According to rVV10, MoZr<sub>2</sub>Se<sub>6</sub> (space group C2/m) (remark: not the ground state) has a unit cell volume (18 atoms) of 436.4 Å³.

According to PBEsol, SnHg<sub>2</sub>ZnTe<sub>4</sub> (space group P-4m2) has a unit cell volume (Z = 1) of 279.9 Å³ and a volume per atom of 34.99 Å³.

At the MACE-MPA-0 (machine-learned potential) level, YCoAl<sub>5</sub> (space group P4/mmm) shows a unit cell volume of 120.6 Å³ and a number of formula units Z of 1.

According to TPSS, Ru2Ni (space group P-62m) has a unit cell volume of 75.72 Å³ and a number of atoms in the cell of 6.

At the r2SCAN+rVV10 level, Na<sub>5</sub>Co<sub>2</sub>Al<sub>3</sub>O<sub>10</sub> (space group R-3m) shows a unit cell volume (hexagonal axes, 60 atoms) of 555.6 Å³.

According to PBEsol, InGeSb (space group Cm) has a unit cell volume (12 atoms) of 288.6 Å³.

At the rSCAN level, ScLiZnAl (space group F-43m) shows a unit cell volume (Z = 4) of 256.1 Å³.

At the r2SCAN level, mohite (dicopper tin trisulfide) shows a unit cell volume (Z = 4) of 481.0 Å³.

At the r2SCAN level, cubic Laves phase PrOs<sub>2</sub> shows a unit cell volume of 455.5 Å³, a number of formula units Z of 8 and a volume per atom of 18.98 Å³.

At the r2SCAN level, Nb<sub>6</sub>AgBi (space group Cmcm) shows a unit cell volume (32 atoms) of 648.6 Å³ and a volume per atom of 20.27 Å³.

At the r2SCAN level, MgNbPtCu (space group F-43m) shows a unit cell volume of 249.1 Å³, a number of atoms in the cell of 16 and a volume per atom of 15.57 Å³.

At the r2SCAN+rVV10 level, Be<sub>3</sub>Bi<sub>2</sub>P<sub>4</sub> (space group P1) shows a unit cell volume of 1441 Å³ and a number of formula units Z of 8.